Calculated properties

Q: What does r2SCAN+rVV10 give for NaBi3Se4 (Pm-3m)?
A: The optical transmission window width above the lowest-energy plasmon is 0.00 eV, the energy width of the hyperbolic regime is 0.00 eV, the chroma is 14, the lightness L* is 80, the a* is -11 and the b* component in CIE L*a*b* color space is -9.

Task: estimate the r2SCAN result for ZrIr7 (Fm-3m).
Answer: Im ε_inter at ħω = 0.5 eV 92, Im ε_inter at ħω = 0.75 eV 87, Im ε_inter at ħω = 1 eV 44, Im ε_inter at ħω = 1.25 eV 44, Im ε_inter at ħω = 1.5 eV 39 and Im ε_inter at ħω = 2 eV 30

Task: estimate the r2SCAN result for Zn3Al2Te6 (R3).
Answer: r2SCAN electronic dielectric constant 7.29

Q: What does r2SCAN+rVV10 give for PdTe2O5 (C2/c) (at 300 K)?
A: The lattice thermal conductivity along the a axis is 2.8 W/(m K), the κ_lat (b axis) is 2.6 W/(m K) and the lattice thermal conductivity κ_l in the c direction is 3.1 W/(m K).

Task: estimate the r2SCAN+U result for Cs4KNiO4 (P21/c) (remark: the magnetic order is undecided).
Answer: maximum local magnetic moment 1.84 μ_B, saturation magnetisation μ_0M_s 0.14 T and energy change from FM to the most stable non-FM ordering 0.0 meV per magnetic atom

Task: estimate the r2SCAN+D3(BJ) result for 3R-NbSe2 (R3m) (+1% equibiaxial strain in (0001)).
Answer: electronic DOS in a window of about ±0.2 eV centered on the Fermi energy 0.957 states/eV per atom, average band velocity magnitude at E_F 2.271 10⁵ m/s, elastic strain energy 2.910 meV atom⁻¹ and half-trace of the in-plane stress tensor (compression negative) 1.941 GPa

Task: estimate the PET-MAD-S 1.6 (machine-learned potential) result for KAgSe (P63/mmc).
Answer: ΔE_f -0.84 eV/atom

Task: estimate the PBEsol result for YCu2GeAs (I4mm) (using the YRu2GeAs cell parameters) (remark: without LO-TO splitting).
Answer: highest Γ-point phonon frequency 260 cm⁻¹

Task: estimate the r2SCAN result for the Sn_Si defect in melt-quenched amorphous Si2N2O (site-averaged, E_F at VBM, referenced to α-Sn (grey) and elemental Si) (remark: the same calculation in HSE06 failed its lab check in oxides; a learned potential made the glass).
Answer: formation energy of the +1 charge state 3.88 eV, formation energy of the 0 charge state 3.80 eV, formation energy of the -1 charge state 6.33 eV and formation energy of the -2 charge state 8.71 eV

Task: estimate the r2SCAN+rVV10 with HSE06 band edges result for the v_Bi defect in Sr4Bi2O (I4/mmm) (remark: By its imaginary polar vibration the perfect crystal would distort at 0 K, and these numbers are for the undistorted form).
Answer: emission FWHM at 300 K for electron capture in charge state +2 0.36 eV

Task: estimate the r2SCAN+rVV10 result for C12H8Br2CoN4 (P-1).
Answer: shear modulus G 4.3 GPa, E-modulus 11.6 GPa, Poisson ratio 0.35, density ρ 2.15 g/cm3, bulk modulus B 10.1 GPa and A^U 13

Q: What does HSE06 + spin-orbit coupling give for hole-type charge carriers in Zn2Sn2As3P (C2)?
A: The thermopower at 600 K for a doping level of 1e+18 cm⁻³ is 544 μV/K, the thermopower at 600 K for a doping level of 1e+19 cm⁻³ is 350 μV/K, the thermopower at 600 K for a doping level of 1e+20 cm⁻³ is 181 μV/K and the thermopower at 600 K for a doping level of 1e+21 cm⁻³ is 73 μV/K.

Q: What does G0W0+BSE give for ZnSiO3 (Amm2)?
A: The lowest direct exciton binding energy is 0.834 eV and the real part of the complex refractive index at 589 nm with excitonic effects is 1.635.
When ZnSiO3 (amorphous) is measured, the refractive index is 1.65 (at 589 nm).

Task: estimate the r2SCAN result for the Si_Sb defect in Gd3Cu3Sb4 (I-43d) (sublattice concentration 1/16).
Answer: substitution energy 1.19 eV

Q: What does r2SCAN give for CaIr2SiAs (P4/nmm)?
A: The DOS at E_F with SOC is 0.45 per eV per atom.

Q: What does r2SCAN give for CrMnAsP (P21) (2/2 superlattice) (remark: doubtful: it includes the strain energy of another functional's geometry)?
A: The ΔE_f is -0.35 eV/atom.

Q: What does r2SCAN give for SrCr5Se8 (Cm)?
A: The per-atom electron population of the occupied Cr(3d) states is 4.7, the occupied Cr 3d band center relative to the Fermi level is -2.81 eV, the per-atom electron population of the occupied Se(4p) states is 4.7 and the occupied Se 4p band center relative to the Fermi level is -3.69 eV.

Q: What does AM05 give for YSn2N3 (I4/mmm) (remark: doubtful: it includes the strain energy of another functional's geometry)?
A: The ΔE_f is -0.41 eV/atom.

Task: estimate the r2SCAN result for Ba2Ga4SnGe3 (P-4m2).
Answer: mean Bader atomic volume of barium 26.7 Å3, mean Bader atomic volume of gallium 20.7 Å3, mean Bader atomic volume of tin 27.9 Å3 and mean Bader atomic volume of germanium 25.6 Å3

Task: estimate the vdW-DF3-opt1 result for Sc3RuIr2Al3 (P-62m) (under uniaxial strain of -3.6% in the [0001] direction, other dimensions fixed).
Answer: electronic DOS in a window of about ±0.2 eV centered on the Fermi energy 0.766 states/eV per atom, elastic strain energy 12.32 meV atom⁻¹ and σ (uniaxial, tension positive) -6.944 GPa

Q: What does r2SCAN give for Ba3Rh2Sn2 (Pbcm)?
A: The Ba 5d PDOS at E_F (states/eV/Ba atom) is 0.36, the Rh 4d PDOS at E_F (states/eV/Rh atom) is 0.54, the Sn 5s PDOS at E_F (states/eV/Sn atom) is 0.015 and the Sn 5p PDOS at E_F (states/eV/Sn atom) is 0.73.

Q: What does r2SCAN give for PdPt2AuO6 (Cmmm)?
A: The computed E_g (with SOC) is 0.00 eV.

Task: estimate the r2SCAN+rVV10 result for I4/mmm In(001) on Pm-3m HoRh(100), fit 4.
Answer: work per unit area to separate the interface into two free surfaces 3.29 J/m², minimum distance across the interface d_min 2.81 Å and CPD -0.0455 eV

Q: What does r2SCAN give for CaCu5-type YFe5 (P6/mmm)?
A: The ΔE_f is 0.01 eV/atom.

Task: estimate the r2SCAN result for γ-Na2BeF4 (Pnma).
Answer: first moment of the normalized sodium partial phonon density of states 205 cm⁻¹, first moment of the normalized beryllium partial phonon density of states 720 cm⁻¹ and first moment of the normalized fluorine partial phonon density of states 297 cm⁻¹

Q: What does r2SCAN give for Ba3Mg2Ga4 (C2/m)?
A: The electric field gradient V_zz at Mg is -1.35 ×10²¹ V/m², the asymmetry parameter of the electric field gradient at Mg is 0.59, the size of the Mg NMR quadrupolar coupling C_Q is 6.51 MHz and the highest NQR transition frequency for Mg is 1.84 MHz.

Q: What does PBEsol give for RbCuH2 (Fd-3m) (remark: doubtful: two programs disagree under PBEsol)?
A: The maximum zone-centre phonon frequency ω_max of the modelled cell is 1728 cm⁻¹.

Q: What does r2SCAN+rVV10 give for gold(100) [Fm-3m] on a rubidium telluride (110) [Fm-3m] substrate, fit 3 (remark: this method failed a lab check: work of separation)?
A: The work per unit area to separate the interface into two free surfaces is 0.821 J/m².

Task: estimate the r2SCAN result for Sr2AgAu (Pmc21).
Answer: Im ε_inter at ħω = 0.5 eV 40, Im ε_inter at ħω = 0.75 eV 43, Im ε_inter at ħω = 1 eV 40, Im ε_inter at ħω = 1.25 eV 21, Im ε_inter at ħω = 1.5 eV 15 and Im ε_inter at ħω = 2 eV 8.8

Q: What does r2SCAN+rVV10 give for rhombohedral Bi2Se3 (R-3m) (T = 300 K)?
A: The median mean free path of heat-carrying phonons is 34 nm, the median phonon group velocity (heat-carrying modes) is 1.5 km/s and the thermal-conductivity-weighted median phonon lifetime is 23 ps.

Q: What does r2SCAN give for Sn3Si7 (Imm2)?
A: The ΔE_f is 0.14 eV/atom.

Task: estimate the r2SCAN result for Nd2NiGeO6 (P21/c).
Answer: density ρ 7.44 g/cm3 and energy above the convex hull of competing phases -7 meV atom⁻¹